DFT results

r2SCAN+U run on potassium calcium vanadium fluoride (K2CaVF6) (Fm-3m) finished: separation of the two highest valence bands in the VBM spin channel = 0.00 eV
r2SCAN+U run on rubidium vanadium fluoride (Rb3VF6) (C2/m) finished: separation of the two highest valence bands in the VBM spin channel = 0.00 eV
r2SCAN+rVV10 run on potassium lead plutonium selenide (K2PbPuSe4) (P2/m) finished: separation of the two highest valence bands in the VBM spin channel = 0.33 eV
r2SCAN+U+rVV10 run on Cs2MnGeBr6 (Fm-3m) finished: separation of the two highest valence bands in the VBM spin channel = 0.33 eV
r2SCAN+rVV10 run on bismuth palladium chloride (BiPdCl6) (C2/m) finished: separation of the two highest valence bands in the VBM spin channel = 0.78 eV
r2SCAN+U+rVV10 run on francium cobalt oxide (Fr4CoO4) (C2/m) finished: separation of the two highest valence bands in the VBM spin channel = 0.32 eV
r2SCAN+U run on Mn3O4F2 (P-1) finished: separation of the two highest valence bands in the VBM spin channel = 0.02 eV
r2SCAN+U+rVV10 run on gallium vanadium bromide (GaVBr4) (C2/m) finished: separation of the two highest valence bands in the VBM spin channel = 0.00 eV
r2SCAN+U run on nickel aluminum oxide (NiAl2O4) (Imma) finished: separation of the two highest valence bands in the VBM spin channel = 0.19 eV
r2SCAN+U run on CaMg14FeO16 (Pmmm) finished: separation of the two highest valence bands in the VBM spin channel = 0.78 eV
r2SCAN+U run on cesium sodium vanadium fluoride (Cs3Na2VF9) (C2/m) finished: separation of the two highest valence bands in the VBM spin channel = 0.37 eV, energy spacing ΔE between the α- and β-spin valence-band tops = 0.42 eV
r2SCAN+U run on barium promethium molybdenum oxide (Ba2PmMoO6) (C2/m) finished: separation of the two highest valence bands in the VBM spin channel = 1.66 eV